| formula | symmetry | functional | result |
|---|---|---|---|
| BaAu2SnS4 | I222 | r2SCAN | unit cell volume 428.6 Å³; number of atoms in the cell 16 |
| RuAsSe | P21 | r2SCAN+rVV10 | volume of the unit cell (12 atoms) 210.7 Å³; volume per atom 17.56 Å³ |
| InGaAl2N4 | #8 | PET-MAD-S 1.6+D3(BJ) (machine-learned potential) | volume of the conventional unit cell (16 atoms) 188.0 Å³ |
| Li6La5Se8 | R-3m | r2SCAN+rVV10 | cell volume (hexagonal axes) 1329 Å³; number of formula units Z 3; volume per atom 23.32 Å³ |
| SrAuO2 | #65 | PBEsol | unit cell volume 244.7 Å³; number of formula units Z 4; volume per atom 15.29 Å³ |
| C4H12Ag2N4O8Pt | #14 | HSE06+D3 | volume of the unit cell (Z = 2) 658.5 Å³ |
| Cs2BaOs3O12 | #166 | r2SCAN | cell volume V (hexagonal axes) 847.8 Å³; number of atoms in the cell 54 |
| In5PAs4 | I-4m2 | GFN1-xTB (tight binding) | unit cell volume (20 atoms) 555.8 Å³ |
| BaLa2O4 | #227 | r2SCAN+rVV10 | volume of the conventional unit cell 1144 Å³; number of atoms in the cell 56 |
| NaCeNTe | P4/nmm | r2SCAN+rVV10 | unit cell volume 177.8 Å³; number of atoms in the cell 8; volume per atom 22.23 Å³ |
| Ge9C | #82 | r2SCAN | volume of the conventional unit cell 403.1 Å³; number of atoms in the cell 20 |
| BiTeCl | #186 | PBE0 | unit cell volume 216.7 Å³; number of atoms in the cell 6; volume per atom 36.12 Å³ |
| RhCu5 | #123 | LDA | unit cell volume 67.90 Å³; number of formula units Z 1 |
| ZnPbSb2 | #122 | HISS | cell volume V 518.4 Å³; number of atoms in the cell 16 |
| Os8In2P | #123 | r2SCAN | unit cell volume 168.3 Å³; number of formula units Z 1 |
| Ta2Co | #140 | PBEsol | cell volume (12 atoms) 180.7 Å³; volume per atom 15.06 Å³ |